Q: What does r²SCAN give for TiMn$_{2}$Tl$_{2}$Se$_{4}$ [C2/m, #12]?
A: The electron mass (at 15° from c) is 1.1 m_e, the electron mass (along b) is 2.9 m_e and the electron mass (at 15° from the normal to the bc plane) is 3.0 m_e.

Q: What does r²SCAN+U give for CrF4 [I41md]?
A: The net magnetic moment is 0.00 μB/atom.

Task: estimate the r²SCAN result for AlCaGe$_{2}$ [P$\bar{3}$m1, #164].
Answer: resistivity times mean free path along worst axis 180 ×10⁻¹⁶ Ω m²

Task: estimate the G0W0 from r²SCAN (with r²SCAN's spin-orbit coupling added) result for CuPt-ordered AlGaAs$_{2}$.
Answer: calculated least direct gap by G0W0 with spin-orbit coupling 1.82 eV and calculated excess of the least direct gap over the band gap by G0W0 with spin-orbit coupling 0.00 eV